First-principles data

BaMgPH in No. 186 by PET-OMat-S+D3(BJ) (machine-learned potential) → volume of the unit cell 180.3 Å³, number of atoms in the cell 8, volume per atom 22.54 Å³
CuCd2BS4 in I-4 by DFT (r2SCAN) → unit cell volume 304.0 Å³, number of atoms in the cell 16, volume per atom 19.00 Å³